DFT results

According to r2SCAN with HSE06 band edges, C incorporated on the O sublattice in Li₅TaO₅ (C2/m) (Wyckoff position 2d (0, 0.5, 0.5), growth conditions most favorable for the defect) (remark: further charges may be stable) has an E_f(q = +4, E_F = E_VBM) of -5.87 eV, an E_f(q = +3, E_F = E_VBM) of -3.44 eV, an E_f(q = +1, E_F = E_VBM) of 1.03 eV, an E_f(q = 0, E_F = E_VBM) of 4.13 eV and an E_f(q = -1, E_F = E_VBM) of 6.95 eV.
At the r2SCAN+rVV10 level, CsLiThS₃ (Cmcm) shows a formation energy of -1.98 eV per atom.
According to DFT-r2SCAN, PuAlSiH (P-6m2) has a solar absorptivity of the opaque material of 52 %, a luminous transmittance of a 10 nm thick film of 25 % and an average imaginary part of the interband relative permittivity (800–2500 nm) of 24.
According to r2SCAN shifted to the HSE06 gap, Zn₂InO₂(PO₄) (C2/c) has an absorption threshold for vertical transitions at α = 1 μm⁻¹ of 4.28 eV, a calculated absorption onset relative to the band gap of 0.21 eV, an absorption threshold for vertical transitions at α = 10 μm⁻¹ of 5.67 eV, an optical absorption coefficient for vertical transitions at a wavelength of 589 nm of 0.00 per μm and a theoretical maximum power conversion efficiency of a 0.5 μm thick solar cell from direct absorption of 0.0 %.
According to r2SCAN+rVV10, BaAlAs₂ (Immm) has a bare plasma frequency ω_pl of 3.34 eV, a root mean square (RMS) electron velocity on the Fermi surface of 6.62 ×10⁵ m/s, a resistivity–mean free path product (ρλ) of 34.4 ×10⁻¹⁶ Ω m², a minimum unscreened plasma frequency of 1.09 eV, a highest plasma frequency ω_p in any direction of 5.16 eV and a ρλ product along the best axis of 18.1 ×10⁻¹⁶ Ω m².
At the r2SCAN+rVV10 level, Ag₂Hg₃US₆ (C2/m) shows a hole effective mass at 11° from [101] of 0.66 m₀, a hole effective mass along b of 1.2 m₀ and a hole effective mass at 15° from [10−1] of 5.2 m₀.
According to DFT-r2SCAN, CaCePa₂O₈ (I-4m2) has an electron density-of-states effective mass of 11 m₀, an effective DOS N_c (T = 300 K) of 9.5e+20 per cm³, an energy offset of the second conduction band from the first of 0.00 eV, a hole effective mass of 1.7 m₀, a m_dh* of 1.6 m₀ and a hole effective density of states (Nv) at room temperature of 5e+19 per cm³.
According to r2SCAN+rVV10, ordered Na₁.₅Li₀.₅PuSe₃ (C2/m) has a formation energy of -1.53 eV per atom.
According to r2SCAN with spin–orbit coupling, hole transport in TiSb₂ (I4/mcm) (remark: The undoped crystal's own electrons and holes change the coefficient by 10 μV/K or more up to 10²¹ per cm³ at 300 K, up to 10²¹ at 600 K and up to 10²¹ at 900 K, and the second set's often at heavier doping and lower temperature too. Those values, of which some even have their sign reversed, hang on the overlap, and on giving electrons and holes the same relaxation time. HSE06 gives these bands no gap) has a S at carrier concentration 1e+18 cm⁻³ and T = 300 K of -21 μV/K, a S at carrier concentration 1e+19 cm⁻³ and T = 300 K of -21 μV/K, a S at carrier concentration 1e+20 cm⁻³ and T = 300 K of -19 μV/K and a S at carrier concentration 1e+21 cm⁻³ and T = 300 K of 32 μV/K.
At the PET-OMat-S (machine-learned potential) level, Mo₃RhPt₂ (P4/mmm) shows an elastic stiffness constant C44 of 176.6 GPa, a ν_VRH of 0.279, a polycrystalline longitudinal sound velocity of 5.571 km s⁻¹, a transverse elastic wave velocity in the polycrystal of 3.085 km s⁻¹ and a θ_D from elastic constants of 413.5 K.
According to HISS+SOC, Ti₃C₂Ge (P6₃/mmc) (ε_biax = +0.8% in the (0001) plane) has a calculated E_g of 0.00 eV. Experimentally, unstrained Ti3C2Ge (MAX phase, P63/mmc) has a band gap of 0 eV (a metal, no gap).
According to DFT-r2SCAN, TiMn₄Ga (C2/m) has a Ti 3d orbital occupancy per atom of 3.0, a mean energy of the filled titanium 3d states measured from the Fermi level of -1.66 eV, a Mn 3d orbital occupancy per atom of 5.6, a mean energy of the filled manganese 3d states measured from the Fermi level of -2.85 eV, a Ga 4s orbital occupancy per atom of 1.4 and a mean energy of the filled gallium 4s states measured from the Fermi level of -7.21 eV.